We ran r2SCAN on La3Ni3Ru in C2/m and found that its density of electronic states at εF is 0.76 per eV per atom.
We ran r2SCAN+U on layered LiCoO2 in R-3m (temp. 300 K) and found that its median speed of the phonons responsible for heat conduction along the hardest heat-flow direction is 3.4 km/s and its median lifetime of phonons carrying heat along the worst-conducting direction is 13 ps.
When Be on Sn's site in Ag2BeSnSe4 in I-42m is calculated with r2SCAN+rVV10 with HSE06 band edges (remark: further charges may be stable), the unpaired-electron count n_unp at a net charge of 0 is 2 and the unpaired-electron count n_unp at a net charge of -1 is 1.
We ran SevenNet-0 (machine-learned potential) on Ba2SrRuO5 in Immm (remark: doubtful: the cell and its end members may not have kept one structure) and found that its Ba3RuO5–Sr3RuO5 mixing energy (Immm endmembers as reference) is 58.26 meV atom⁻¹.